We ran r²SCAN+rVV10 on Ba3B2S6 (C2/c) (at 600 K) and found that its phonon thermal conductivity in the a direction inside one 100 nm grain is 0.88 W/(m·K), its lattice thermal conductivity κ_L of an individual 100 nm crystallite along the b axis is 0.77 W/(m·K) and its c-axis lattice thermal conductivity of a single 100 nm grain is 0.67 W/(m·K).

We ran r²SCAN+rVV10 on amorphous C58H32B10 at 2.536 g/cm³ (remark: a learned potential made the glass) and found that its Young's modulus (Y) is 397 GPa, its mean coordination number ⟨r⟩ is 3.81, its average bond distance is 1.532 Å, its per-atom formation energy is 0.330 eV per atom and its pressure is 23 GPa.

When the (110) surface of AgCu5Zn4 (P4/mmm) (6.2 Å film) is calculated with HSE06 (remark: doubtful: it includes the strain energy of another functional's geometry), the surface energy γ is 1.1 J/m².

When LaGaOS2 (Pbcm) (at 300 K) is calculated with r²SCAN, the percentage ratio of third-order to harmonic forces under classical thermal sampling is 16, the four-phonon share of heat-carrying phonon scattering in per cent is 7 and the coherence contribution to lattice thermal conductivity in percent is 9.

We ran r²SCAN on Ag4Cu3F10 (I4/mmm) and found that its B/G is 6.49, its v_l is 4.16 km s⁻¹, its shear-wave speed c_s is 1.49 km s⁻¹, its mean sound speed is 1.69 km s⁻¹, its T_D is 215 K and its κ_ph,min is 0.73 W/(m·K).

We ran r²SCAN+U on Fe6Ti4O15 (P-1) and found that its electron density-of-states effective mass is 7.5 m0, its N_C (300 K) is 5.1e+20 cm^-3, its E(next same-spin CB) − E(lowest CB) is 0.05 eV, its E_CBM(opposite spin) − E_CBM is 0.61 eV, its hole mass is 16 m0 and its density of states effective mass of holes is 6.6 m0.

When MgNbOsGa (F-43m) is calculated with r²SCAN, the average Bader charge of Mg is 1.59 e, the average Bader charge of Nb is 0.76 e, the average Bader charge of Os is -2.10 e and the average Bader charge of Ga is -0.25 e.

When B_O in cubic Y2O3 is calculated with HSE06 (remark: further charges may be stable), the ZPL energy for hole capture by the +2 charge state is 3.56 eV, the reorganisation energy λ for hole capture by a centre of charge +2 is 0.96 eV, the mean phonon energy E_ph for capture of a hole by the +2 charge state is 57 meV, the Huang–Rhys factor (lower bound) for hole capture in the +2 charge state is 17.0, the classical energy barrier for hole capture by multiphonon emission at charge +2 is 1.74 eV and the peak photon energy emitted if hole capture by the +2 charge state is radiative is 2.59 eV.

When the (1 1 6) surface of In2AlSb3 (I-4m2) (In2AlSb3-terminated, with In2AlSb3 beneath, from the bulk band edges) is calculated with HSE06, the valence band maximum below the vacuum level is 4.9 eV.

When holes in Ca2BiIrO8 (Cmmm) is calculated with r²SCAN + spin-orbit coupling (remark: The undoped crystal's own electrons and holes change the coefficient by 10 μV/K or more up to 10¹⁹ per cm³ at 600 K and up to 10²⁰ at 900 K, and the second set's often at heavier doping and lower temperature too. Those values hang on the gap, and on giving electrons and holes the same relaxation time. r2SCAN usually makes a gap too narrow. HSE06 gives these bands a gap of 1.25 eV), the S at carrier concentration 1e+18 cm⁻³ and T = 600 K is 260 μV K⁻¹, the S at carrier concentration 1e+19 cm⁻³ and T = 600 K is 337 μV K⁻¹, the S at carrier concentration 1e+20 cm⁻³ and T = 600 K is 347 μV K⁻¹ and the S at carrier concentration 1e+21 cm⁻³ and T = 600 K is 155 μV K⁻¹.

We ran PBEsol on Ge_Al in Y4RhAl (F-43m) (1 in 4) and found that its energy of substitution is -0.5 eV.

We ran r²SCAN on Al2CO (P-4m2) (at 600 K) and found that its median mean free path Λ of thermal energy carriers is 14 nm, its median group speed of heat-conducting phonon modes is 5.3 km s⁻¹ and its median lifetime of heat-carrying phonons is 2.4 ps.

When MoSi2-type Au2Al (I4/mmm) is calculated with PBEsol+SOC (remark: without LO-TO splitting), the top zone-centre optical mode is 201 cm^-1.

When FrSbO3 (R-3) is calculated with r²SCAN+rVV10, the shear modulus is 18.9 GPa, the Young's modulus (Y) is 47.0 GPa, the Poisson's ratio ν is 0.24, the ρ_calc is 6.07 g/cm^3, the bulk modulus under hydrostatic loading is 12.5 GPa and the universal elastic anisotropy (A_U) is 6.7.

When YZr2Al (P4/mmm) is calculated with r²SCAN, the ρ(300 K) is 52 μΩ-cm.

We ran r²SCAN on Y2FeNi3P4 (P-4m2) and found that its N(E_F) is 0.48 per eV per atom.